First-principles data

- Y2Be2FeSi2O10 (P21/c): HSE06 hybrid DFT unit-cell volume 352.9 Å³, number of atoms in the cell 34
- Al2Te3 (Imm2): DFT-LDA unit-cell volume 301.5 Å³, number of formula units Z 2